{"formula": "Ni4Sn3Si", "sg": "Pm, monoclinic", "xc": "r2SCAN", "unit cell volume [Å³]": 124.5, "number of formula units Z": 1}